1. Sr2FeRhO4 in I4/mmm: r²SCAN unit cell volume 216.8 Å³, number of formula units Z 2, volume per atom 13.55 Å³
2. A15 Nb3Sb: PET-OMat-S (machine-learned potential) volume of the unit cell (8 atoms) 150.5 Å³
3. In2GaAs3 in P3m1: revTPSS cell volume V (6 atoms) 160.1 Å³
4. Ra2SeF2 in I4/mmm: r²SCAN unit-cell volume 266.5 Å³, number of atoms in the cell 10, volume per atom 26.65 Å³
5. Cu3AgBr4 in P-43m: PET-OMAD-S+D3(BJ) (machine-learned potential) unit cell volume (8 atoms) 180.7 Å³
6. Pt5Te4 in P21/c: r²SCAN unit cell volume 393.3 Å³, number of formula units Z 2, volume per atom 21.85 Å³
7. BaScGaTe4 in P-42m: r²SCAN conventional cell volume (Z = 2) 522.6 Å³
8. Li5PS in P4/mmm: r2SCAN+rVV10 unit cell volume 98.14 Å³, number of atoms in the cell 7, volume per atom 14.02 Å³
9. YNiSiN in P4/nmm: DFT-LDA unit cell volume 103.6 Å³, number of formula units Z 2, volume per atom 12.95 Å³
10. Sc2Pd3Sn2 in R3m: GGA-PBEsol unit-cell volume (hexagonal axes, 21 atoms) 393.8 Å³
11. RbAg2AsS4 in I-42m: r²SCAN cell volume V (Z = 2) 390.9 Å³, volume per atom 24.43 Å³
12. LaYSc2Au4Al4 in C2/m: HSE unit-cell volume (24 atoms) 496.0 Å³